Calculated properties

InCdSbSe (No. 160), hole transport by HSE06+SOC → highest power factor over relaxation time (300 K) 3.2 ×10¹⁰ W/(m K² s), highest power factor over relaxation time (600 K) 8.8 ×10¹⁰ W/(m K² s), highest power factor over relaxation time (900 K) 15 ×10¹⁰ W/(m K² s)
Sn7TiO16 (No. 71), hole transport by r²SCAN+SOC → highest power factor over relaxation time (300 K) 5.0 ×10¹⁰ W/(m K² s), highest power factor over relaxation time (600 K) 12 ×10¹⁰ W/(m K² s), highest power factor over relaxation time (900 K) 17 ×10¹⁰ W/(m K² s)
defect chalcopyrite CdGa2Se4 (I-4), holes by r²SCAN+SOC → highest power factor over relaxation time (with a coefficient of at least 100 microvolt per K, 300 K) 11 ×10¹⁰ W/(m K² s)
NbRbB2O6 (No. 31), electron carriers by r²SCAN+SOC → highest power factor over relaxation time (300 K) 8.9 ×10¹⁰ W/(m K² s), highest power factor over relaxation time (600 K) 22 ×10¹⁰ W/(m K² s), highest power factor over relaxation time (900 K) 34 ×10¹⁰ W/(m K² s)